BaBiSbO6 (P312) by DFT (PBEsol) -> unit cell volume 148.7 Å³, number of formula units Z 1
Ba2STe (P4/mmm) by DFT (PBEsol) -> unit cell volume 149.2 Å³, number of atoms in the cell 4, volume per atom 37.30 Å³
rhombohedral germanium telluride by mBEEF -> unit cell volume (hexagonal axes, 6 atoms) 158.0 Å³
KCu4Se4 (Fm-3) by r2SCAN+rVV10 -> unit cell volume 2422 Å³, number of atoms in the cell 108
CuGe2P3 (Cc) by DFT (PBEsol) -> unit cell volume 459.0 Å³, number of formula units Z 4
BaCaSi (Pnma) by DFT (r2SCAN) -> unit cell volume 396.8 Å³, number of formula units Z 4
PtNi3GeSi3 (Pm) by MACE-MPA-0 (machine-learned potential) -> unit cell volume 106.4 Å³, number of formula units Z 1, volume per atom 13.30 Å³
TiSnO3 (R3m) by hybrid DFT (HSE06) -> unit cell volume (hexagonal axes) 188.4 Å³, number of formula units Z 3
In6ClBr5 (C2/m) by DFT (r2SCAN) -> unit cell volume 736.5 Å³, number of formula units Z 2
HfRuFeGe (F-43m) by SCAN+rVV10 -> unit cell volume (16 atoms) 221.5 Å³
KNa2Sc2O4F (R-3m) by BEEF-vdW -> unit cell volume (hexagonal axes) 391.8 Å³, number of atoms in the cell 30
CeTi2O6 (P-31m) by r2SCAN+rVV10 -> unit cell volume 108.2 Å³, number of formula units Z 1, volume per atom 12.02 Å³
MgGa2As2S4 (R-3m) by r2SCAN+rVV10 -> unit cell volume (hexagonal axes, Z = 3) 588.1 Å³
LiVSiO4 (Cmcm) by r2SCAN+U+rVV10 -> unit cell volume 269.9 Å³, number of formula units Z 4
WPt5 (P4/mmm) by DFT (r2SCAN) -> unit cell volume (Z = 1) 92.20 Å³
Na2PdS2 (Immm) by PET-OMat-S+D3(BJ) (machine-learned potential) -> unit cell volume (10 atoms) 189.8 Å³
Mg6SiGe2 (Immm) by DFT (PBE) -> unit cell volume 393.1 Å³, number of atoms in the cell 18
KLaZr2O6 (Amm2) by SCAN -> unit cell volume 283.1 Å³, number of formula units Z 2
La2FeAlO6 (Fm-3m) by MACE-MPA-0 (machine-learned potential) -> unit cell volume 465.0 Å³, number of atoms in the cell 40
AgF3 (P21/c) by DFT (r2SCAN) -> unit cell volume 228.2 Å³, number of atoms in the cell 16, volume per atom 14.26 Å³
perovskite gadolinium scandate by rigid-ion Morse (force field) -> unit cell volume 254.0 Å³, number of formula units Z 4
Rh3Pt6Zn2Cd (C2/m) by hybrid DFT (HSE06) -> unit cell volume (Z = 2) 352.1 Å³
LaAu4Al3 (P4/mmm) by DFT (r2SCAN) -> unit cell volume (Z = 1) 160.5 Å³, volume per atom 20.07 Å³
Zr2Sn (P63/mmc) by r2SCAN+D3(BJ)-ATM -> unit cell volume 131.1 Å³, number of atoms in the cell 6
In (Fm-3m) by SCAN -> unit cell volume 103.8 Å³, number of atoms in the cell 4
Li (Im-3m) by DFT (PBEsol) -> unit cell volume 40.24 Å³, number of atoms in the cell 2
CsMnScSe3 (Cmcm) by r2SCAN+rVV10 -> unit cell volume (Z = 4) 671.3 Å³
CoMnGaCrN4 (P3m1) by DFT (r2SCAN) -> unit cell volume (Z = 6) 468.5 Å³
CdSiSb2 (I-42d) by HSE06+D3 -> unit cell volume 460.6 Å³, number of atoms in the cell 16
Sc8Mg4Hf4As15Te (P4mm) by DFT (r2SCAN) -> unit cell volume (Z = 1) 664.6 Å³
IrRu (Pm-3m) by hybrid DFT (HSE06) (remark: doubtful) -> unit cell volume (Z = 1) 29.54 Å³
BaCuPF (P4/nmm) by hybrid DFT (HSE06) -> unit cell volume 155.8 Å³, number of atoms in the cell 8